Calculated properties

| formula | symmetry | case | method | remark | result |
|---|---|---|---|---|---|
| triclinic CuGaCOCl4 | P-1 | holes in the valence band | HSE06+SOC | The holes are so heavy that they may hop rather than move in bands, which the calculation assumes | thermopower S with 1e+18 carriers/cm³ at 600 K 800 μV K⁻¹; thermopower S with 1e+19 carriers/cm³ at 600 K 602 μV K⁻¹; thermopower S with 1e+20 carriers/cm³ at 600 K 403 μV K⁻¹; thermopower S with 1e+21 carriers/cm³ at 600 K 203 μV K⁻¹ |
| tetragonal Y2Ir4ZnSi3 | P-4m2 | - | r2SCAN | - | density of states at the Fermi level 0.65 per eV per atom |